According to r²SCAN and r²SCAN+rVV10, MgSnSb2 (I-42d) (remark: signs depend on the cell's orientation) has a r63 of -6.76 pm/V and a r41 of -6.29 pm/V.